| compound | symmetry | functional | result |
|---|---|---|---|
| PrNpO4 | #166 | DFT (r2SCAN) | net magnetisation without the 4f contribution 2 μB per formula unit; magnetization μ₀M without 4f moments 0.28 T |
| Er5Ru2O12 | #12 | DFT (r2SCAN) | net magnetisation without the 4f contribution 0.00 μB per formula unit |
| Ba2TbWO6 | #12 | r2SCAN+U | net magnetisation without the 4f contribution 0.00 μB per formula unit |
| K3Tb3PaS8 | #166 | r2SCAN+rVV10 | net magnetisation without the 4f contribution 1 μB per formula unit; magnetization μ₀M without 4f moments 0.028 T |
| Ho2Ti3Si4 | P41212 | DFT (r2SCAN) | net magnetisation without the 4f contribution 1.3 μB per formula unit; magnetization μ₀M without 4f moments 0.095 T; percentage spin polarisation at EF without 4f moments -5 |
| ErMn2 | P63/mmc | DFT (r2SCAN) | net magnetisation without the 4f contribution 0.00 μB per formula unit |